DFT results

1. Fr$_2$ScInI$_6$ in Fm-3m, no. 225, at the lattice parameters of Fr$_2$YInI$_6$: DFT-HSE06 calculated band gap 3.18 eV
2. CdSiSb$_2$ in I-42d, no. 122, Cd vacancy, at the allowed chemical potentials that minimize its formation energy: r2SCAN+rVV10 with HSE06 band edges defect formation energy ΔH$_D$,q (q = 0, E$_F$ = E$_V$) 1.56 eV, defect formation energy ΔH$_D$,q (q = -1, E$_F$ = E$_V$) 1.58 eV, defect formation energy ΔH$_D$,q (q = -2, E$_F$ = E$_V$) 1.63 eV
3. Mg$_4$P$_2$IBr in I-4, no. 82: r2SCAN+rVV10 magnetic moment per atom 0.00 μ_B/atom
4. ZrSn$_3$S$_7$Se in Pm, no. 6, 2D form, 1-layer-thick film: r2SCAN+D3(BJ) cleavage energy E$_{cl}$ 0.29 J/m2
5. TiPd$_7$ in I4/mmm, no. 139: DFT-r2SCAN (remark: metallic, and in good metals electrons carry most of the heat) ratio of bulk modulus to shear modulus 2.80, longitudinal sound velocity 4.99 km s⁻¹, v$_t$ 2.46 km s⁻¹, average sound velocity 2.76 km s⁻¹, θ$_D$ 334 K, minimum lattice thermal conductivity 0.91 W/(m K)
6. BaPdAuAl2 in P4/nmm: DFT-r2SCAN average partial charge on barium by Bader partitioning 1.26 e, average partial charge on palladium by Bader partitioning -1.61 e, average partial charge on gold by Bader partitioning -2.40 e, average partial charge on aluminum by Bader partitioning 1.38 e
7. Al$_2$O$_3$/crystalline TaWN$_2$ interface, interfacial oxygen 4.5 nm⁻²: DFT-r2SCAN (remark: a learned potential made the glass; this method failed its lab check) EWF 4.497 eV
8. Sm$_2$NiCoO$_6$ in P2$_1$/c, no. 14: r2SCAN+U (remark: 4f moments left out) magnetic moment per atom 0.30 μ_B/atom
9. CuNb$_4$S$_8$ in P6$_3$/mmc, no. 194: DFT-r2SCAN PDOS(E$_F$) of copper 3d orbitals per eV per atom of Cu 0.46, PDOS(E$_F$) of niobium 4d orbitals per eV per atom of Nb 1.10, PDOS(E$_F$) of sulfur 3p orbitals per eV per atom of S 0.22
10. CdZn$_2$BeTe$_4$ in P-42m, no. 111: G0W0 with spin-orbit coupling calculated band gap 2.45 eV
11. Mg$_3$Au$_2$Ag in P4/mmm, no. 123: DFT-r2SCAN atomic volume 17.7 Å³ per atom
12. Mg$_3$TeSe$_2$ in Cc, no. 9, Te-on-Se antisite defect, Wyckoff site 4a, (x, y, z) = (0.39, 0.25, 0.63), atomic chemical potentials minimizing the defect formation energy: r2SCAN+rVV10 with HSE06 band edges formation energy ΔE$_f$ with the Fermi level at the center of the bandgap -0.04 eV
13. MnFe3Ni in I4mm, (110) surface, 5.9 Å film: DFT-PBEsol (remark: doubtful) average nearest-neighbor distance 2.362 Å, film thickness (nucleus to nucleus) 4.141 Å, minimum distance between any two atoms 2.304 Å
14. TaRh$_3$ in R-3m, no. 166: DFT-r2SCAN ρλ product along the least favorable axis 17.6 ×10⁻¹⁶ Ω m²
15. Ti4Co2Al3Ga3 in I4/mmm: PBEsol+DMFT largest paramagnetic-state d-shell local moment at long times 0.284 Bohr magnetons, maximum instantaneous local moment of a d shell 1.653 Bohr magnetons, QP mass enhancement 1.436
16. RaBe(PO$_4$)F in Cc, no. 9: DFT-r2SCAN energy above the ground-state hull 0.0 meV per atom, cohesive energy (E$_{coh}$) 5.77 eV atom⁻¹, D$_{calc}$ 5.56 g/cm^3, spin-orbit-corrected formation energy per atom -3.158 eV atom⁻¹
17. CuHg2InTe4 in Cm: vdW-DF3-opt1 atomic volume 32.5 Å³ per atom
18. Zn0.8125Cd0.1875Se/Ge on Ge(110): HSE06 + spin-orbit coupling valence band lineup (Zn$_{0.8125}$Cd$_{0.1875}$Se measured from Ge) -1.432 eV, calculated E$_g$(Zn$_{0.8125}$Cd$_{0.1875}$Se) 2.072 eV, calculated E$_g$(Ge) 0.716 eV
19. Hf$_3$ZrRu$_2$ in P4/mmm, no. 123: DFT-r2SCAN unscreened plasma energy of the conduction electrons 4.09 eV, lowest bare plasma energy over all polarisations 3.35 eV, ħω of the lowest plasmon 13.57 eV, solar absorptance at zero transmittance 43 %, visible transmittance T$_{vis}$ at a film thickness of 10 nm 21 %, spectral width of the hyperbolic regime 0.00 eV
20. YTcRu in Imma: DFT-r2SCAN rigidity modulus 35 GPa, Young's modulus 99 GPa
21. Pd(NO$_3$)$_2$ in P2$_1$/c, no. 14, Cl substituting for O, Wyckoff 4e, x = 0.03, y = 0.19, z = 0.21, equilibrated with the competing phases the compound would decompose into: r2SCAN+rVV10 with HSE06 band edges defect formation energy ΔH$_D$,q (q = +1, E$_F$ = E$_V$) 1.87 eV, defect formation energy ΔH$_D$,q (q = 0, E$_F$ = E$_V$) 2.74 eV, defect formation energy ΔH$_D$,q (q = -1, E$_F$ = E$_V$) 4.99 eV
22. Mg$_2$Pd$_2$Al$_3$ in C2/m, no. 12: DFT-r2SCAN PDOS(E$_F$) of palladium 4d orbitals per eV per atom of Pd 0.10, PDOS(E$_F$) of aluminum 3p orbitals per eV per atom of Al 0.32
23. Sc$_3$AgGa$_5$ in P-62m, no. 189: DFT-HSE06 density of states within about 0.2 eV of the Fermi energy 0.360 states/eV per atom
24. ScHfPt$_6$ in P4/mmm, no. 123: DFT-HSE06 density of states within about 0.4 eV of the Fermi energy 0.363 states/eV per atom
25. CaY$_2$Se$_2$S$_2$ in P2/m, no. 10: r2SCAN+rVV10 and r2SCAN strongest IR peak position 176 cm^-1, maximum IR mode intensity 589 km/mol, total infrared intensity 3039 km/mol, ω$_{LO}$,max 348 cm^-1
26. InAl$_5$As$_6$ in C222, no. 21: DFT-HSE06 calculated smallest valence-to-conduction band gap at the same k-point 2.153 eV
27. C$_{26}$H$_{28}$CoN$_2$O$_{10}$ in P-1, no. 2: r2SCAN+rVV10 N atomic magnetic moment μ(N) 0.03 Bohr magnetons, Co atomic magnetic moment μ(Co) 2.61 Bohr magnetons
28. ZrCo$_2$BSi in I4mm, no. 107, Al substituting for B, 1 out of 5: r2SCAN+SOC density of states within about 0.4 eV of the Fermi energy 0.475 states/eV per atom
29. LiMg$_3$Mn$_3$Ti$_7$N$_{14}$ in P1, no. 1: DFT-r2SCAN maximum local moment m$_{max}$ 3.83 Bohr magnetons, spontaneous magnetization 0.00 T, unsigned degree of spin polarisation at E$_F$ 0.00 %, lowest energy among non-FM spin configurations, referenced to FM -25 meV per magnetic atom
30. Bi$_3$SbS$_3$Te$_3$ in Pm, no. 6: PBEsol0 calculated band gap 1.35 eV
31. BaNi$_5$Sb$_3$ in Cmcm, no. 63: DFT-r2SCAN ε$_2$^inter(0.5 eV) 67, ε$_2$^inter(0.75 eV) 47, ε$_2$^inter(1 eV) 35, ε$_2$^inter(1.25 eV) 24, ε$_2$^inter(1.5 eV) 20, ε$_2$^inter(2 eV) 13
32. Co$_2$VSi$_3$ in P-4m2, no. 115: PET-OMat-S (machine-learned potential) minimum optical phonon frequency ω$_{min}$ at the Γ point (imaginary modes negative) 189.2 cm^-1